Calculated properties

Task: estimate the r2SCAN result for BaNbB4 in Cmmm.
Answer: ρ_calc 6.345 g/cc, mean NN distance 2.136 Å and mean interatomic distance between barium and its 12 nearest neighbouring atoms 3.114 Å

Task: estimate the r2SCAN result for TiTaB in Cmcm.
Answer: average atomic basin volume of titanium from Bader analysis 13.1 Å^3, average atomic basin volume of tantalum from Bader analysis 17.0 Å^3 and average atomic basin volume of boron from Bader analysis 9.8 Å^3

Task: estimate the r2SCAN result for MgRhPdCu in F-43m.
Answer: modulus of rigidity (G) 47.6 GPa, Young's modulus (Y) 129 GPa, negative ratio of transverse to axial strain 0.36, ρ_calc 8.86 g/cc, bulk modulus under hydrostatic loading 150 GPa and Ranganathan–Ostoja-Starzewski anisotropy index 4.3

Q: What does r2SCAN+rVV10 give for HgNp2Br8 in C2/m?
A: The hole eff. mass (12° from ab-plane normal) is 0.32 m_e, the hole effective mass along b is 2.4 m_e and the effective mass of holes at 12° to the a-axis is 5.5 m_e.